Computed values

Compound	Space group	System	Method	Remark	Result
A-type lanthanum oxide	-	hydrogen interstitial neighboring aluminum incorporated on the lanthanum sublattice	PBE0	-	binding energy E<sub>b</sub> (energy cost of separating the pair) for Al<sub>La</sub> (q = 0) + H<sub>i</sub> (q = +1) -> (Al<sub>La</sub>-H<sub>i</sub>) (q = +1) 0.87 eV; binding energy E<sub>b</sub> (energy cost of separating the pair) for Al<sub>La</sub> (q = 0) + H<sub>i</sub> (q = -1) -> (Al<sub>La</sub>-H<sub>i</sub>) (q = -1) 0.31 eV
C	Fd-3m	Be on C's site next to Si on C's site	r2SCAN	-	binding energy E<sub>b</sub> (energy cost of separating the pair) for Be<sub>C</sub> (q = 0) + Si<sub>C</sub> (q = 0) -> (Be<sub>C</sub>-Si<sub>C</sub>) (q = 0) 2.63 eV; binding energy E<sub>b</sub> (energy cost of separating the pair) for Be<sub>C</sub> (q = -1) + Si<sub>C</sub> (q = 0) -> (Be<sub>C</sub>-Si<sub>C</sub>) (q = -1) 0.10 eV; binding energy E<sub>b</sub> (energy cost of separating the pair) for Be<sub>C</sub> (q = -2) + Si<sub>C</sub> (q = 0) -> (Be<sub>C</sub>-Si<sub>C</sub>) (q = -2) -2.01 eV
cubic scandium oxide	No. 206	vacant oxygen site neighboring nitrogen incorporated on the oxygen sublattice	r2SCAN	N_O–v_O(+6) may not be converged	binding energy E<sub>b</sub> (energy cost of separating the pair) for N<sub>O</sub> (q = +4) + Va<sub>O</sub> (q = +2) -> (N<sub>O</sub>-Va<sub>O</sub>) (q = +6) -1.48 eV
zinc-blende GaAs	F-43m	S on As's site next to a vacancy of As	r2SCAN	S_As–v_As can rearrange into a lower defect; v_As can rearrange into a lower defect	binding energy E<sub>b</sub> (energy cost of separating the pair) for S<sub>As</sub> (q = +1) + Va<sub>As</sub> (q = +1) -> (S<sub>As</sub>-Va<sub>As</sub>) (q = +2) -0.07 eV
cadmium telluride	-	vacant cadmium site neighboring phosphorus incorporated on the tellurium sublattice	HSE06	P_Te–v_Cd(+3) can rearrange into a lower defect; P_Te–v_Cd can rearrange into a lower defect; the host may rearrange around P_Te(+1)	binding energy E<sub>b</sub> (energy cost of separating the pair) for P<sub>Te</sub> (q = +1) + Va<sub>Cd</sub> (q = 0) + 2 h⁺ -> (P<sub>Te</sub>-Va<sub>Cd</sub>) (q = +3) 2.12 eV
β-gallium oxide	-	hafnium incorporated on the gallium sublattice neighboring fluorine incorporated on the oxygen sublattice	PBE0	-	binding energy E<sub>b</sub> (energy cost of separating the pair) for F<sub>O</sub> (q = +1) + Hf<sub>Ga</sub> (q = +1) -> (F<sub>O</sub>-Hf<sub>Ga</sub>) (q = +2) -0.64 eV
α-Al2O3	R-3c	Cl on O's site next to Si on Al's site	HSE06	-	binding energy E<sub>b</sub> (energy cost of separating the pair) for p-type limit, E<sub>F</sub> = E<sub>v</sub> -0.44 eV; binding energy E<sub>b</sub> (energy cost of separating the pair) for E<sub>F</sub> = E<sub>v</sub> + E<sub>g</sub>/2 -0.44 eV; binding energy E<sub>b</sub> (energy cost of separating the pair) for neutral defects 3.15 eV
baddeleyite-type hafnium oxide	-	magnesium incorporated on the hafnium sublattice neighboring indium incorporated on the hafnium sublattice	PBE0	the host may rearrange around In_Hf–Mg_Hf(+1); the host may rearrange around Mg_Hf(+1)	binding energy E<sub>b</sub> (energy cost of separating the pair) for In<sub>Hf</sub> (q = 0) + Mg<sub>Hf</sub> (q = +1) -> (In<sub>Hf</sub>-Mg<sub>Hf</sub>) (q = +1) 0.78 eV
quartz-type germanium dioxide	-	phosphorus incorporated on the germanium sublattice neighboring nitrogen incorporated on the oxygen sublattice	HSE06	-	binding energy E<sub>b</sub> (energy cost of separating the pair) for neutral defects 3.34 eV
sinoite (disilicon dinitride oxide)	-	oxygen on the nitrogen site neighboring aluminum incorporated on the silicon sublattice	HSE06	the host may rearrange around Al_Si–O_N(-2); some electrons of O_N(-3) may be the host's own	binding energy E<sub>b</sub> (energy cost of separating the pair) for n-type limit, E<sub>F</sub> = E<sub>c</sub> -1.13 eV
monoclinic IGZO	No. 10	nitrogen incorporated on the oxygen sublattice neighboring fluorine incorporated on the oxygen sublattice, ordered alloy	r2SCAN	the host may rearrange around N_O(+2)	binding energy E<sub>b</sub> (energy cost of separating the pair) for F<sub>O</sub> (q = +1) + N<sub>O</sub> (q = +2) -> (F<sub>O</sub>-N<sub>O</sub>) (q = +3) -0.67 eV
4H-silicon carbide	-	oxygen interstitial neighboring gallium incorporated on the silicon sublattice	HSE06	-	binding energy E<sub>b</sub> (energy cost of separating the pair) for Ga<sub>Si</sub> (q = 0) + O<sub>i</sub> (q = +1) -> (Ga<sub>Si</sub>-O<sub>i</sub>) (q = +1) 1.28 eV; binding energy E<sub>b</sub> (energy cost of separating the pair) for Ga<sub>Si</sub> (q = -1) + O<sub>i</sub> (q = +1) -> (Ga<sub>Si</sub>-O<sub>i</sub>) (q = 0) 0.94 eV; binding energy E<sub>b</sub> (energy cost of separating the pair) for Ga<sub>Si</sub> (q = -1) + O<sub>i</sub> (q = 0) -> (Ga<sub>Si</sub>-O<sub>i</sub>) (q = -1) -0.25 eV; binding energy E<sub>b</sub> (energy cost of separating the pair) for Ga<sub>Si</sub> (q = -1) + O<sub>i</sub> (q = -2) -> (Ga<sub>Si</sub>-O<sub>i</sub>) (q = -3) -0.92 eV
CuAu-I ordered InGaAs2	P-4m2	C on As's site next to Si on In's site, an ordered alloy	HSE06	C_As–Si_In(0) can rearrange into a lower defect	binding energy E<sub>b</sub> (energy cost of separating the pair) for p-type limit, E<sub>F</sub> = E<sub>v</sub> 0.36 eV; binding energy E<sub>b</sub> (energy cost of separating the pair) for E<sub>F</sub> = E<sub>v</sub> + E<sub>g</sub>/2 0.36 eV; binding energy E<sub>b</sub> (energy cost of separating the pair) for n-type limit, E<sub>F</sub> = E<sub>c</sub> 0.36 eV; binding energy E<sub>b</sub> (energy cost of separating the pair) for neutral defects 0.99 eV
gallium phosphide	-	hydrogen interstitial neighboring tellurium incorporated on the phosphorus sublattice	r2SCAN	-	binding energy E<sub>b</sub> (energy cost of separating the pair) for Te<sub>P</sub> (q = +1) + H<sub>i</sub> (q = -1) -> (Te<sub>P</sub>-H<sub>i</sub>) (q = 0) 0.89 eV
monoclinic ZrO2	P21/c	Ca on Zr's site next to La on Zr's site	r2SCAN	the host may rearrange around Ca_Zr–La_Zr(0); the host may rearrange around Ca_Zr(0)	binding energy E<sub>b</sub> (energy cost of separating the pair) for Ca<sub>Zr</sub> (q = 0) + La<sub>Zr</sub> (q = 0) -> (Ca<sub>Zr</sub>-La<sub>Zr</sub>) (q = 0) 0.74 eV
beta-Si3N4	P63/m	C on N's site next to P on Si's site	HSE06	some electrons of C_N–P_Si(-4) may be the host's own; C_N–P_Si(-4) may not be converged; some electrons of P_Si(-3) may be the host's own	binding energy E<sub>b</sub> (energy cost of separating the pair) for n-type limit, E<sub>F</sub> = E<sub>c</sub> -1.22 eV
c-boron nitride	-	vacant nitrogen site neighboring carbon incorporated on the boron sublattice	HSE06	C_B–v_N(-2) can rearrange into a lower defect; the host may rearrange around C_B–v_N(-2); C_B–v_N can rearrange into a lower defect; v_N can rearrange into a lower defect	binding energy E<sub>b</sub> (energy cost of separating the pair) for C<sub>B</sub> (q = -1) + Va<sub>N</sub> (q = -1) -> (C<sub>B</sub>-Va<sub>N</sub>) (q = -2) 3.54 eV
anatase titanium dioxide	No. 141	titanium–oxygen divacancy	r2SCAN	the host may rearrange around v_O–v_Ti(+2); a lower state of v_O–v_Ti(+2) may be missing; the host may rearrange around v_Ti(0)	binding energy E<sub>b</sub> (energy cost of separating the pair) for Va<sub>O</sub> (q = +2) + Va<sub>Ti</sub> (q = 0) -> (Va<sub>O</sub>-Va<sub>Ti</sub>) (q = +2) 0.32 eV
ordered Hf<sub>0.5</sub>Zr<sub>0.5</sub>O<sub>2</sub>	No. 7	yttrium incorporated on the hafnium sublattice neighboring titanium incorporated on the hafnium sublattice, ordered alloy	HSE06	-	binding energy E<sub>b</sub> (energy cost of separating the pair) for E<sub>F</sub> = E<sub>v</sub> + E<sub>g</sub>/2 0.14 eV; binding energy E<sub>b</sub> (energy cost of separating the pair) for n-type limit, E<sub>F</sub> = E<sub>c</sub> -0.29 eV; binding energy E<sub>b</sub> (energy cost of separating the pair) for neutral defects 0.27 eV
germanium	-	nitrogen-vacancy complex	HSE06	-	binding energy E<sub>b</sub> (energy cost of separating the pair) for p-type limit, E<sub>F</sub> = E<sub>v</sub> 1.54 eV; binding energy E<sub>b</sub> (energy cost of separating the pair) for E<sub>F</sub> = E<sub>v</sub> + E<sub>g</sub>/2 1.82 eV; binding energy E<sub>b</sub> (energy cost of separating the pair) for n-type limit, E<sub>F</sub> = E<sub>c</sub> 1.33 eV; binding energy E<sub>b</sub> (energy cost of separating the pair) for neutral defects 1.85 eV
MgO	Fm-3m	Al on Mg's site next to Ga on Mg's site	PBE0	-	binding energy E<sub>b</sub> (energy cost of separating the pair) for Al<sub>Mg</sub> (q = +1) + Ga<sub>Mg</sub> (q = +1) -> (Al<sub>Mg</sub>-Ga<sub>Mg</sub>) (q = +2) -0.41 eV; binding energy E<sub>b</sub> (energy cost of separating the pair) for Al<sub>Mg</sub> (q = +1) + Ga<sub>Mg</sub> (q = -1) -> (Al<sub>Mg</sub>-Ga<sub>Mg</sub>) (q = 0) 0.37 eV
ceria (CeO2)	Fm-3m	Sc on Ce's site next to a vacancy of O	HSE06	a lower state of Sc_Ce–v_O(0) may be missing; a lower state of v_O(0) may be missing	binding energy E<sub>b</sub> (energy cost of separating the pair) for Fermi level at the host's own trapped electron's level 0.55 eV; binding energy E<sub>b</sub> (energy cost of separating the pair) for neutral defects 2.84 eV
diamond cubic Si	Fd-3m	Au on Si's site next to interstitial Cr	r2SCAN	-	binding energy E<sub>b</sub> (energy cost of separating the pair) for Au<sub>Si</sub> (q = 0) + Cr<sub>i</sub> (q = +1) -> (Au<sub>Si</sub>-Cr<sub>i</sub>) (q = +1) 1.08 eV; binding energy E<sub>b</sub> (energy cost of separating the pair) for Au<sub>Si</sub> (q = -1) + Cr<sub>i</sub> (q = +1) -> (Au<sub>Si</sub>-Cr<sub>i</sub>) (q = 0) 1.47 eV; binding energy E<sub>b</sub> (energy cost of separating the pair) for Au<sub>Si</sub> (q = -1) + Cr<sub>i</sub> (q = 0) -> (Au<sub>Si</sub>-Cr<sub>i</sub>) (q = -1) 1.38 eV
indium phosphide	-	selenium incorporated on the phosphorus sublattice neighboring oxygen incorporated on the phosphorus sublattice	HSE06	-	binding energy E<sub>b</sub> (energy cost of separating the pair) for O<sub>P</sub> (q = +1) + Se<sub>P</sub> (q = +1) -> (O<sub>P</sub>-Se<sub>P</sub>) (q = +2) -0.18 eV
aluminum nitride	-	vacant aluminum site neighboring carbon incorporated on the nitrogen sublattice	HSE06	C_N–v_Al(0) can rearrange into a lower defect; C_N–v_Al can rearrange into a lower defect; v_Al can rearrange into a lower defect	binding energy E<sub>b</sub> (energy cost of separating the pair) for neutral defects 2.10 eV
α-beryllium oxide	-	vacant oxygen site neighboring boron incorporated on the beryllium sublattice	r2SCAN	B_Be–v_O(-3) can rearrange into a lower defect; B_Be–v_O can rearrange into a lower defect	binding energy E<sub>b</sub> (energy cost of separating the pair) for B<sub>Be</sub> (q = -3) + Va<sub>O</sub> (q = 0) -> (B<sub>Be</sub>-Va<sub>O</sub>) (q = -3) 2.34 eV
wurtzite ZnO	P63mc	Cu on Zn's site next to a vacancy of O	r2SCAN	-	binding energy E<sub>b</sub> (energy cost of separating the pair) for Cu<sub>Zn</sub> (q = 0) + Va<sub>O</sub> (q = +2) -> (Cu<sub>Zn</sub>-Va<sub>O</sub>) (q = +2) 0.68 eV; binding energy E<sub>b</sub> (energy cost of separating the pair) for Cu<sub>Zn</sub> (q = 0) + Va<sub>O</sub> (q = +1) -> (Cu<sub>Zn</sub>-Va<sub>O</sub>) (q = +1) 1.02 eV